formula & space group & functional & result \\
\hline
MgZr2Rh5B2 & P4/mbm & DFT-r2SCAN & nearest neighbours (Rh–B) 2.19 Å; nearest neighbours (Zr–B) 2.65 Å; nearest neighbours (Mg–Rh) 2.68 Å \\
RbBiP4O12 & C2/c & DFT-r2SCAN & nearest neighbours (P–O) 1.48 Å; nearest neighbours (Bi–O) 2.43 Å; nearest neighbours (Rb–O) 2.83 Å \\
O$_8$PdS$_2$Tl & P-1 & DFT-r2SCAN & nearest neighbours (S–O) 1.46 Å; nearest neighbours (Pd–O) 2.02 Å; nearest neighbours (Tl–O) 2.95 Å \\
F$_5$Li$_5$NiO & P4/mmm & r2SCAN+U & nearest neighbours (Li–F) 1.97 Å; nearest neighbours (Ni–O) 2.02 Å \\
CrI$_6$Y & C2 & r2SCAN+U+rVV10 & nearest neighbours (Cr–I) 2.76 Å; nearest neighbours (Y–I) 3.00 Å \\
Co$_6$Fe$_5$Ga & Immm & DFT-r2SCAN & nearest neighbours (Fe–Co) 2.44 Å; nearest neighbours (Co–Ga) 2.48 Å \\
Ni$_2$ScSn$_2$Ta & Pmn2$_1$ & DFT-r2SCAN & nearest neighbours (Ta–Ni) 2.45 Å; nearest neighbours (Ni–Sn) 2.54 Å; nearest neighbours (Sc–Ni) 2.62 Å \\
SnTiZr & I4/mmm & DFT-r2SCAN & nearest neighbours (Ti–Ti) 2.85 Å; nearest neighbours (Ti–Sn) 2.88 Å; nearest neighbours (Zr–Sn) 2.94 Å \\
CaCl$_8$In$_3$Na$_3$ & R-3m & r2SCAN+rVV10 & nearest neighbours (Ca–Cl) 2.73 Å; nearest neighbours (Na–Cl) 2.78 Å; nearest neighbours (In–Cl) 3.16 Å \\
Ba$_2$N$_2$Ru & I4/mmm & DFT-r2SCAN & nearest neighbours (Ru–N) 1.81 Å; nearest neighbours (Ba–N) 2.92 Å \\
YBS3 & P21/c & DFT-r2SCAN & nearest neighbours (B–S) 1.80 Å; nearest neighbours (Y–S) 2.77 Å \\
C7H13IO5 & C2 & r2SCAN+rVV10 & nearest neighbours (H–O) 0.98 Å; nearest neighbours (C–H) 1.08 Å; nearest neighbours (C–C) 1.33 Å; nearest neighbours (C–O) 1.41 Å; nearest neighbours (C–I) 2.11 Å \\
FO$_7$Sb$_3$ & Cmmm & DFT-r2SCAN & nearest neighbours (Sb–O) 1.89 Å; nearest neighbours (Sb–F) 2.12 Å \\
Ba2MgBiSb & Cmc21 & r2SCAN+rVV10 & nearest neighbours (Mg–Bi) 2.95 Å; nearest neighbours (Mg–Sb) 3.01 Å; nearest neighbours (Ba–Bi) 3.43 Å \\
NbNi$_2$Zn$_3$ & P4/mmm & DFT-r2SCAN & nearest neighbours (Ni–Zn) 2.46 Å; nearest neighbours (Nb–Zn) 2.80 Å \\
Cu$_2$GaSr$_5$ & I4/mcm & DFT-r2SCAN & nearest neighbours (Cu–Cu) 2.42 Å; nearest neighbours (Sr–Cu) 3.27 Å; nearest neighbours (Sr–Ga) 3.48 Å \\